| Compound | Symmetry | Functional | Remark | Result |
|---|---|---|---|---|
| B$_4$As$_3$P | P$\bar{4}$3m, no. 215 | MACE-MPA-0 (machine-learned potential) | - | conventional cell volume 106.3 Å³; number of formula units Z 1; volume per atom 13.29 Å³ |
| Li2Ca3S4 | R-3m | r²SCAN | - | conventional cell volume (hexagonal axes) 554.3 Å³; number of atoms in the cell 27; volume per atom 20.53 Å³ |
| In$_2$AlN$_3$ | Cmc2$_1$, no. 36 | PBE | - | conventional cell volume 335.7 Å³; number of formula units Z 4; volume per atom 13.99 Å³ |
| YMnSi | P4/nmm, no. 129 | r²SCAN | - | conventional cell volume (6 atoms) 115.9 Å³ |
| Co$_2$NiSi$_6$ | P$\bar{3}$m1, no. 164 | GFN1-xTB (tight binding) | - | conventional cell volume (9 atoms) 125.9 Å³ |
| BaAu$_3$Bi$_3$ | Pmmn, no. 59 | PBEsol | - | conventional cell volume 377.9 Å³; number of atoms in the cell 14 |
| Mn4GaAl5 | C2/m | MACE-MPA-0 (machine-learned potential) | - | conventional cell volume 295.9 Å³; number of atoms in the cell 20 |
| AgCuAl | P3m1, no. 156 | LDA | - | conventional cell volume (3 atoms) 42.53 Å³; volume per atom 14.18 Å³ |
| OsBC | P63mc | PBE | - | conventional cell volume (6 atoms) 52.90 Å³ |
| InB$_2$N$_3$ | P3m1, no. 156 | PET-OMat-S (machine-learned potential) | - | conventional cell volume 106.9 Å³; number of formula units Z 2 |
| K$_2$CdSnBr$_6$ | R3, no. 146 | vdW-DF3-opt1 | - | conventional cell volume (hexagonal axes) 994.3 Å³; number of formula units Z 3 |
| V$_2$MoWO$_{10}$ | P$\bar{4}$, no. 81 | HSE06+D3(BJ) | not the ground state | conventional cell volume 183.4 Å³; number of formula units Z 1 |
| Ti5Ta5Ge6 | Amm2 | r²SCAN | - | conventional cell volume 513.9 Å³; number of formula units Z 2 |
| covellite copper(II) sulphide | P6$_3$/mmc, no. 194 | rev-vdW-DF2 | - | conventional cell volume 204.0 Å³; number of formula units Z 6 |
| Na$_2$AlBS$_4$ | C2, no. 5 | MACE-MPA-0 (machine-learned potential) | - | conventional cell volume (16 atoms) 316.4 Å³ |
| Ga$_5$N$_4$Sb | Imm2, no. 44 | r²SCAN | - | conventional cell volume 277.2 Å³; number of formula units Z 2 |